First-principles data

* LiCaMgAlS4 [Pc]: DFT-PBEsol cell volume V (16 atoms) 305.3 Å³
* PtPdS2 [I4122, No. 98]: DFT-r2SCAN cell volume V (16 atoms) 300.1 Å³
* RhSiS [P21/c]: DFT-r2SCAN cell volume V 189.4 Å³, number of formula units Z 4
* Ca6BiSiN2 [Fm-3m]: r2SCAN+SOC cell volume V 901.9 Å³, number of formula units Z 4
* cadmium hafnate (CdHfO3) [Pnc2, No. 30]: DFT-PBE cell volume V (20 atoms) 262.0 Å³
* Ti3Sn2Sb2 [C2/m]: PET-OMat-S (machine-learned potential) cell volume V 322.8 Å³, number of formula units Z 2, volume per atom 23.06 Å³
* ZnSiO3 [Cm]: DFT-PBEsol cell volume V (20 atoms) 199.0 Å³
* In4YAs5 [I-4m2, No. 119]: DFT-HSE06 cell volume V (Z = 2) 591.7 Å³, volume per atom 29.58 Å³
* YAuTe2 [R3m, No. 160]: PET-OMat-S (machine-learned potential) cell volume V (hexagonal axes) 452.3 Å³, number of atoms in the cell 12
* TaZrBa2O6 [P4/mmm, No. 123]: MACE-MPA-0 (machine-learned potential) cell volume V 147.7 Å³, number of formula units Z 1
* ScLuLa2O6 [Pm, No. 6]: DFT-PBEsol cell volume V (10 atoms) 160.0 Å³
* 2H-MoSeS [P63mc]: rev-vdW-DF2 cell volume V 114.7 Å³, number of formula units Z 2
* ordered KBa0.5Sr0.5I3 [C2/m, No. 12]: DFT-r2SCAN cell volume V 926.8 Å³, number of atoms in the cell 20, volume per atom 46.34 Å³
* HgAuRa2 [Fm-3m, No. 225]: DFT-r2SCAN cell volume V 588.8 Å³, number of formula units Z 4
* Ga3InN4 [R3m, No. 160]: PET-OMAD-S (machine-learned potential) cell volume V (hexagonal axes) 297.2 Å³, number of formula units Z 3
* ordered In0.5Al0.5Sb0.75As0.25 [R3m, No. 160]: DFT-PBE cell volume V (hexagonal axes, 24 atoms) 755.9 Å³, volume per atom 31.50 Å³
* PtLa2KO5 [P4/mbm, No. 127]: DFT-r2SCAN cell volume V 284.2 Å³, number of formula units Z 2
* TaNa3Se4 [I-43m, No. 217]: DFT-PBE cell volume V (16 atoms) 426.4 Å³
* 6H-zinc sulfide [P63mc, No. 186]: Stillinger-Weber (force field) cell volume V 237.0 Å³, number of formula units Z 6
* Ta3WC4 [C2/c]: PET-MAD-S 1.6 (machine-learned potential) cell volume V (Z = 4) 349.1 Å³
* CaWO4 [I41/a]: DFT-r2SCAN cell volume V 314.1 Å³, number of atoms in the cell 24
* CoNb2Se6 [C2/m]: r2SCAN+rVV10 cell volume V (18 atoms) 389.3 Å³, volume per atom 21.63 Å³
* Ni3La7 [P63mc, No. 186]: DFT-r2SCAN cell volume V 568.6 Å³, number of formula units Z 2
* silica (SiO2) [Pm-3m, No. 221]: r2SCAN0 cell volume V 1670 Å³, number of atoms in the cell 72